HSE predicts that CaHfN<sub>2</sub> in P4/nmm, #129 has a conventional cell volume (Z = 2) of 125.8 Å³.
r²SCAN predicts that LaY5SbAs5 in P1 has a conventional cell volume of 316.8 Å³ and a number of formula units Z of 1.
r²SCAN predicts that copper(II) sulphide (CuS) in P4/nmm, #129 has a conventional cell volume (4 atoms) of 70.96 Å³.
GGA-PBEsol predicts that zirconium monosulfide (ZrS) in P4/nmm, #129 has a conventional cell volume of 69.26 Å³ and a number of formula units Z of 2.
HSE predicts that MgCd<sub>3</sub>S<sub>4</sub> in P-43m, #215 has a conventional cell volume (8 atoms) of 197.7 Å³.
r²SCAN+rVV10 gives Ba<sub>4</sub>NiRh<sub>2</sub>Zn in P-6m2, #187 a conventional cell volume (8 atoms) of 276.1 Å³.
GGA-PBEsol gives Cu3Au-type Ni<sub>3</sub>Mn a conventional cell volume (4 atoms) of 43.05 Å³.
r²SCAN gives Mg<sub>3</sub>CuAu<sub>6</sub> in P2<sub>1</sub>/m, #11 a conventional cell volume of 336.8 Å³ and a number of formula units Z of 2.
PBE+D3(BJ) predicts that Ga<sub>5</sub>Al<sub>3</sub>S<sub>8</sub> in P3m1, #156 has a conventional cell volume of 341.7 Å³ and a number of formula units Z of 1.
MACE-MPA-0 (machine-learned potential) gives strontium metatantalate (SrTa<sub>2</sub>O<sub>6</sub>) in P-31m, #162 a conventional cell volume (9 atoms) of 133.8 Å³ and a volume per atom of 14.87 Å³.
GGA-PBEsol predicts that Mg2ScAl in P4/mmm has a conventional cell volume (4 atoms) of 80.78 Å³ and a volume per atom of 20.20 Å³.
GGA-PBEsol gives Ga<sub>6</sub>AlBN<sub>4</sub>As<sub>4</sub> in P1, #1 a conventional cell volume (16 atoms) of 247.4 Å³ and a volume per atom of 15.46 Å³.
r²SCAN predicts that Rb<sub>2</sub>CuTaSe<sub>4</sub> in Fddd, #70 has a conventional cell volume of 2019 Å³ and a number of atoms in the cell of 64.
r²SCAN+rVV10 gives Ba<sub>2</sub>Ca<sub>2</sub>P<sub>2</sub>O in I4/mmm, #139 a conventional cell volume of 355.9 Å³ and a number of formula units Z of 2.
r²SCAN+U+rVV10 gives W2MoO7 in P1 a conventional cell volume (Z = 4) of 471.2 Å³ and a volume per atom of 11.78 Å³.
GGA-PBEsol predicts that Mg2Sn2Se3Te in Cm has a conventional cell volume of 397.0 Å³ and a number of formula units Z of 2.
rev-vdW-DF2 gives Zr<sub>3</sub>MoC<sub>2</sub>N<sub>2</sub> in P-6m2, #187 a conventional cell volume (8 atoms) of 93.43 Å³.
EDIP (force field) gives R8 elemental silicon in R-3, #148 (remark: doubtful: it relaxed to a cell whose proportions differ from the given one's by over 8%) a conventional cell volume (hexagonal axes) of 444.1 Å³ and a number of atoms in the cell of 24.
r²SCAN+U predicts that BiNi<sub>2</sub>SbO<sub>6</sub> in R3, #146 has a conventional cell volume (hexagonal axes, 30 atoms) of 357.6 Å³.
vdW-DF-cx predicts that Zr<sub>6</sub>CN<sub>3</sub> in R3, #146 has a conventional cell volume (hexagonal axes, 30 atoms) of 432.9 Å³.
r²SCAN-L gives InAl<sub>5</sub>P<sub>2</sub>As<sub>4</sub> in Cm, #8 a conventional cell volume (24 atoms) of 547.4 Å³.
r²SCAN-L predicts that MgPd<sub>2</sub>As in Fm-3m, #225 has a conventional cell volume of 254.7 Å³ and a number of formula units Z of 4.
r²SCAN+rVV10 predicts that Rb2ZrSeS2 in Cmcm has a conventional cell volume of 749.5 Å³ and a number of atoms in the cell of 24.
GGA-PBE predicts that AgY2Ge2 in P4/mbm has a conventional cell volume (10 atoms) of 218.7 Å³ and a volume per atom of 21.87 Å³.